Calculated properties

| Compound | Symmetry | Functional | Electron mass (at 16° from [110]) [m_e] | Electron mass (at 14° from [1−1−1]) [m_e] |
|---|---|---|---|---|
| SrCr(PO4)2 | P-1 | r²SCAN+U | 18 | 31 |